First-principles data

MACE-MPA-0 (machine-learned potential) run on Eu2ZnAl3 (space group R-3m) finished: volume of the conventional unit cell (hexagonal axes) = 390.4 Å³, number of formula units Z = 3, volume per atom = 21.69 Å³
DFT-PBEsol run on AuCuSb2Se4 (space group I-4) finished: volume of the conventional unit cell = 445.0 Å³, number of atoms in the cell = 16
r²SCAN+rVV10 run on GeBrF (space group P212121) finished: volume of the conventional unit cell (Z = 4) = 274.0 Å³
DFT (r2SCAN) run on NaRh5P3 (space group P4/nmm) finished: volume of the conventional unit cell = 271.6 Å³, number of atoms in the cell = 18
DFT-PBE run on KIrS2 (space group R-3m) finished: volume of the conventional unit cell (hexagonal axes, Z = 3) = 244.3 Å³, volume per atom = 20.36 Å³
DFT-PBEsol run on VNbO4 (space group P21) finished: volume of the conventional unit cell (Z = 2) = 120.0 Å³
r²SCAN+rVV10 run on C12H13CsO9 (space group P-1) finished: volume of the conventional unit cell = 658.0 Å³, number of formula units Z = 2
hybrid DFT (HSE06) run on SrCd3O4 (space group Pm-3m) finished: volume of the conventional unit cell (Z = 1) = 111.9 Å³
DFT (r2SCAN) run on Li2CuGeS4 (space group I-42m) finished: volume of the conventional unit cell = 311.0 Å³, number of formula units Z = 2
HSE12 run on Ge4C (space group R3m) finished: volume of the conventional unit cell (hexagonal axes) = 546.7 Å³, number of formula units Z = 6
DFT-PBE run on NaN3 (space group R-3m) finished: volume of the conventional unit cell (hexagonal axes, 12 atoms) = 183.7 Å³
hybrid DFT (HSE06) run on Er2Si2O7 (space group C2/m) finished: volume of the conventional unit cell = 280.5 Å³, number of atoms in the cell = 22
DFT (r2SCAN) run on Li5SbS (space group R3m) finished: volume of the conventional unit cell (hexagonal axes, 21 atoms) = 366.4 Å³, volume per atom = 17.45 Å³
DFT-PBEsol run on Ga2AlAs3 (space group I-4m2) finished: volume of the conventional unit cell = 273.5 Å³, number of formula units Z = 2
DFT-PBEsol run on orthorhombic PtSi (space group Pnma) finished: volume of the conventional unit cell = 119.1 Å³, number of atoms in the cell = 8, volume per atom = 14.89 Å³
DFT (LDA) run on Tl2SCl4IBr (space group I4mm) finished: volume of the conventional unit cell (18 atoms) = 455.4 Å³